Simulation summary

r2SCAN + SOC predicts that holes in TiRuRhAl (space group F4̄3m) (remark: The undoped crystal's own electrons and holes change the coefficient by 10 μV/K or more up to 10¹⁹ per cm³ at 300 K, up to 10²⁰ at 600 K and up to 10²⁰ at 900 K, and the second set's often at heavier doping and lower temperature too. Those values, of which some even have their sign reversed, hang on the gap, and on giving electrons and holes the same relaxation time. HSE06 gives these bands a gap of 0.45 eV) has a thermopower S with 1e+18 carriers/cm³ at 300 K of -35 μV/K, a thermopower S with 1e+19 carriers/cm³ at 300 K of 60 μV/K, a thermopower S with 1e+20 carriers/cm³ at 300 K of 87 μV/K and a thermopower S with 1e+21 carriers/cm³ at 300 K of 25 μV/K.

r2SCAN + SOC predicts that holes in ZnMoTeO₆ (space group P2₁2₁2) has a thermopower S with 1e+18 carriers/cm³ at 300 K of 783 μV/K, a thermopower S with 1e+19 carriers/cm³ at 300 K of 584 μV/K, a thermopower S with 1e+20 carriers/cm³ at 300 K of 387 μV/K and a thermopower S with 1e+21 carriers/cm³ at 300 K of 193 μV/K.

r2SCAN + SOC predicts that holes in Y2Se2S (space group Cmcm) (remark: The undoped crystal's own electrons and holes change the coefficient by 10 μV/K or more up to 10¹⁸ per cm³ at 900 K, and the second set's often at heavier doping and lower temperature too. Those values hang on the gap, and on giving electrons and holes the same relaxation time. r2SCAN usually makes a gap too narrow. HSE06 gives these bands a gap of 1.27 eV) has a thermopower S with 1e+18 carriers/cm³ at 300 K of 433 μV/K, a thermopower S with 1e+19 carriers/cm³ at 300 K of 241 μV/K and a thermopower S with 1e+20 carriers/cm³ at 300 K of 90 μV/K.

r2SCAN + SOC gives holes in Sr2Zn(OH)6 (space group P21/c) (remark: The holes are so heavy that they may hop rather than move in bands, which the calculation assumes) a thermopower S with 1e+18 carriers/cm³ at 300 K of 697 μV/K, a thermopower S with 1e+19 carriers/cm³ at 300 K of 499 μV/K, a thermopower S with 1e+20 carriers/cm³ at 300 K of 303 μV/K and a thermopower S with 1e+21 carriers/cm³ at 300 K of 119 μV/K.

HSE06 + SOC predicts that electrons in YGaI (space group P-3m1) has a thermopower S with 1e+18 carriers/cm³ at 300 K of -62 μV/K, a thermopower S with 1e+19 carriers/cm³ at 300 K of -62 μV/K, a thermopower S with 1e+20 carriers/cm³ at 300 K of -60 μV/K and a thermopower S with 1e+21 carriers/cm³ at 300 K of -26 μV/K.

HSE06 + SOC predicts that holes in RbY(SeO₃)Cl₂ (space group P1̄) (remark: The holes are so heavy that they may hop rather than move in bands, which the calculation assumes) has a thermopower S with 1e+18 carriers/cm³ at 300 K of 710 μV/K, a thermopower S with 1e+19 carriers/cm³ at 300 K of 512 μV/K, a thermopower S with 1e+20 carriers/cm³ at 300 K of 315 μV/K and a thermopower S with 1e+21 carriers/cm³ at 300 K of 129 μV/K.

r2SCAN + SOC gives conduction electrons in YbZnPb (space group P6₃mc) (remark: The undoped crystal's own electrons and holes change the coefficient by 10 μV/K or more up to 10²¹ per cm³ at 300 K, up to 10²¹ at 600 K and up to 10²¹ at 900 K, and the second set's often at heavier doping and lower temperature too. Those values hang on the overlap, and on giving electrons and holes the same relaxation time. r2SCAN can close a real gap) a thermopower S with 1e+18 carriers/cm³ at 300 K of -57 μV/K, a thermopower S with 1e+19 carriers/cm³ at 300 K of -57 μV/K, a thermopower S with 1e+20 carriers/cm³ at 300 K of -56 μV/K and a thermopower S with 1e+21 carriers/cm³ at 300 K of -42 μV/K.

HSE06 + SOC predicts that holes in BaCaZr2O6 (space group Imm2) has a thermopower S with 1e+18 carriers/cm³ at 300 K of 702 μV/K, a thermopower S with 1e+19 carriers/cm³ at 300 K of 504 μV/K, a thermopower S with 1e+20 carriers/cm³ at 300 K of 312 μV/K and a thermopower S with 1e+21 carriers/cm³ at 300 K of 144 μV/K.

HSE06 + SOC predicts that conduction electrons in Ba₂WS₅ (space group I4mm) has a thermopower S with 1e+18 carriers/cm³ at 300 K of -500 μV/K, a thermopower S with 1e+19 carriers/cm³ at 300 K of -304 μV/K, a thermopower S with 1e+20 carriers/cm³ at 300 K of -129 μV/K and a thermopower S with 1e+21 carriers/cm³ at 300 K of -37 μV/K.

HSE06 + SOC gives conduction electrons in PtAlTaO₆ (space group P4₂nm) a thermopower S with 1e+18 carriers/cm³ at 300 K of -430 μV/K, a thermopower S with 1e+19 carriers/cm³ at 300 K of -238 μV/K, a thermopower S with 1e+20 carriers/cm³ at 300 K of -87 μV/K and a thermopower S with 1e+21 carriers/cm³ at 300 K of -77 μV/K.

r2SCAN + SOC gives holes in Ca₁₀(PO₄)₆Se (space group P3̄) (remark: The holes are so heavy that they may hop rather than move in bands, which the calculation assumes) a thermopower S with 1e+18 carriers/cm³ at 300 K of 686 μV/K, a thermopower S with 1e+19 carriers/cm³ at 300 K of 487 μV/K, a thermopower S with 1e+20 carriers/cm³ at 300 K of 287 μV/K and a thermopower S with 1e+21 carriers/cm³ at 300 K of 72 μV/K.

HSE06 + SOC predicts that conduction electrons in ottemannite tin sesquisulfide (space group Pnma) has a thermopower S with 1e+18 carriers/cm³ at 300 K of -612 μV/K, a thermopower S with 1e+19 carriers/cm³ at 300 K of -413 μV/K, a thermopower S with 1e+20 carriers/cm³ at 300 K of -217 μV/K and a thermopower S with 1e+21 carriers/cm³ at 300 K of -52 μV/K.